formula, symmetry, theory, result
V₂ZnSn₂, P4/nmm, DFT-r2SCAN, volume of the conventional unit cell (10 atoms) 188.2 Å³; volume per atom 18.82 Å³
YLuRu₄Ge₂Si₂, Amm2, HISS+SOC, volume of the conventional unit cell 331.7 Å³; number of atoms in the cell 20
RuPt, P4/mmm, DFT-r2SCAN, volume of the conventional unit cell 28.70 Å³; number of atoms in the cell 2; volume per atom 14.35 Å³
rock-salt CaO, Fm-3m, PET-MAD-S 1.6 (machine-learned potential), volume of the conventional unit cell 110.5 Å³; number of formula units Z 4